First-principles data

LaZrZn₂ [P4/mmm] | DFT (r2SCAN) | stiffness coefficient c11 97.4 GPa | stiffness coefficient c12 61.7 GPa | stiffness coefficient c13 61.3 GPa | stiffness coefficient c33 107 GPa | stiffness coefficient c44 39.0 GPa | stiffness coefficient c66 62.5 GPa
CuAlGeTe₄ [I4̄] | DFT (r2SCAN) | density 5.37 g/cc | signed distance to the hull of all other phases (positive above) -3 meV/atom | atomisation energy per atom 3.19 eV atom⁻¹
BaVSSe₂ [Amm2], NM calculation | vdW-DF-cx (remark: doubtful: the average over energy may be far from the value at the Fermi level itself, and can even change the other way) | electronic density of states near the Fermi level (within about 0.2 eV) 0.836 states/eV per atom
RaPuO₄(OH)·H₂O [P1̄] | DFT (r2SCAN) | density-of-states mass of conduction electrons 10 m_e | conduction band effective density of states Nc at 300 K 8.4e+20 per cm³ | E(next same-spin CB) − E(lowest CB) 0.01 eV | energy separation to the opposite-spin conduction band minimum 0.03 eV | hole density-of-states effective mass 26 m_e | effective density of states in the valence band at 300 K 3.4e+21 per cm³
RbScO₂ [R3̄m] | DFT-PBEsol | static dielectric constant κ 18.8
Y₃ScS₆ [P2₁/m], at 300 kelvin | DFT (r2SCAN) | cubic-to-harmonic force ratio in percent at classical thermal displacements 16 | percent 4-phonon contribution to τ⁻¹ of heat-carrying phonons 4 | percentage contribution of tunneling to thermal conductivity 9
interface between Al(111) and Sc-terminated ScB₂(112̄1) | r2SCAN+rVV10 | work of separation W_sep 2.01 J m-2 | effective work of adhesion min(W_sep, 2γ_metal) 2.01 J m-2 | contact angle (CA) 19 deg | interface spacing 1.89 Å
ScPb2TaO6 [Amm2] | DFT (r2SCAN) | hole effective mass (harmonic mean over directions) 0.616 m_e
CaMg₂As₂ [P3̄m1] | r2SCAN+SOC | undoped electrical conductivity over relaxation time along the a axis at 900 K 0.00053 ×10¹⁸ per Ω m s | ratio of c-axis electrical conductivity to relaxation time at 900 K without doping 0.00033 ×10¹⁸ per Ω m s
SrSn(001) grown on hexagonal Si₃N₄(101̄0) | r2SCAN+rVV10 (remark: this method failed a lab check: work of separation) | work of separation W_sep 1.63 J m-2
Ba₄InI₂Br [P2/m] | hybrid DFT (HSE06) | theoretical Eg (with SOC) 0.00 eV
SrMnO₃ (211) [Pm3̄m], a half layer of O termination above SrMnO | r2SCAN+U | theoretical surface band gap 0.37 eV
C₁₂H₁₂CoN₈O₂ [P2₁/c] | r2SCAN+rVV10 | E above hull 294 meV/atom | atomisation energy per atom 4.88 eV atom⁻¹ | density 1.85 g/cc
V₁₂CrAl₃ [Pmmm] | DFT (r2SCAN) | DOS at the Fermi level 0.79 per eV per atom
Ta₅Nb₄Fe [P4/mmm] | DFT (r2SCAN) | average QTAIM atomic volume of Ta 18.1 Å³ | average QTAIM atomic volume of Nb 16.9 Å³ | average QTAIM atomic volume of Fe 15.2 Å³
CaPb₃ [Pm3̄m], p-type carriers | HSE06+SOC | thermoelectric power at 600 K and a carrier density of 1e+18 cm⁻³ -28 uV/K | thermoelectric power at 600 K and a carrier density of 1e+19 cm⁻³ -28 uV/K | thermoelectric power at 600 K and a carrier density of 1e+20 cm⁻³ -25 uV/K | thermoelectric power at 600 K and a carrier density of 1e+21 cm⁻³ 9 uV/K
Mg3Nb6O11 [P-3m1] | r2SCAN shifted to the HSE06 gap | n(0) 2.79 | optical permittivity ε_opt 7.81 | refractive index at 589 nm 3.03 | long-wavelength refractive-index anisotropy 0.183 | birefringence at 589 nm 0.230 | photon energy hν at the 1 per micron onset of direct absorption 1.69 eV
TaMo₃Se₄S₂Te₂ [Cm] | rVV10 | theoretical band-gap energy 0.00 eV
CaMn(BO₃)₂ [R3̄] | r2SCAN+U | CBM effective mass 9.60 m_e
BaRu(BO₃)₂ [R3̄c] | hybrid DFT (HSE06) | theoretical band-gap energy 1.92 eV
CaCu₂Zn₂ [I4/mmm] | DFT (r2SCAN) | E_form -0.16 eV atom⁻¹
MgZr3PdPt2In2 [Amm2], (131) surface, ending in PdIn over Zr | DFT (r2SCAN) | workfunction 4.30 eV
MnCo2Si [P4/mmm] | DFT (r2SCAN) | electronic density of states near the Fermi level (within about 0.4 eV) 0.316 states/eV per atom | electron spin polarization in an energy window around EF 88.50 % | max. atomic spin moment ms 3.163 μ_B [expt.: MnCo2Si (L21, Fm-3m): ordered moment 3.6 μB (for Mn)]
Ca₃Ni₄Al₄ [I4̄3m] | DFT (r2SCAN) | real relative permittivity (n² − k²) at 633 nm -3.2 | dielectric loss factor ε″ at 633 nm wavelength 11